First-principles data

Compound & Symmetry & Method & Result \\
\hline
Na2LiSb & Fm-3m, No. 225 & hybrid DFT (HSE06) & cell volume (16 atoms) 390.3 Å³ \\
Li2CaSiSe4 & I-42m, No. 121 & DFT (r2SCAN) & volume of the unit cell (Z = 2) 360.8 Å³ \\
BaNiO2 & Fdd2, No. 43 & DFT (r2SCAN) & cell volume V (32 atoms) 485.1 Å³; volume per atom 15.16 Å³ \\
tetragonal LiYO2 & I41/amd, No. 141 & r2SCAN+D3(BJ)-ATM & unit cell volume 202.0 Å³; number of atoms in the cell 16 \\